At the rVV10 level, HfNbS2Te2 (P3m1) shows a cell volume per atom of 25 Å^3/atom.
At the DFT (r2SCAN) level, Fe2AlGe (Pm-3m) shows a cell volume per atom of 12 Å^3/atom.